Pd3Se5Cl (space group P31m) was studied in r2SCAN+rVV10, where its unit cell volume (9 atoms) equals 181.9 Å³.
Na3MoO4Cl (space group P4/nmm) was studied in DFT-LDA, where its unit cell volume (18 atoms) equals 277.6 Å³.
ordered Cs1.5Na1.5Bi (space group P3m1) was studied in HSE, where its unit cell volume equals 370.0 Å³ and its number of atoms in the cell equals 8.
Within DFT-LDA, cubic ZnTe is found to have a unit cell volume (Z = 4) of 215.8 Å³.
LuInS2 (space group R-3m) was studied in r²SCAN, where its unit cell volume (hexagonal axes, Z = 3) equals 295.0 Å³.
ReNClF5 (space group P21/m) was studied in r2SCAN+rVV10, where its unit cell volume equals 245.0 Å³, its number of formula units Z equals 2 and its volume per atom equals 15.31 Å³.
Within DFT-LDA, In4NAs3 (space group Pmm2) is found to have a unit cell volume (Z = 1) of 189.9 Å³.
the cobalt iron silicide Co2FeSi (space group Fm-3m) was studied in revPBE+D3, where its unit cell volume equals 170.4 Å³ and its number of formula units Z equals 4.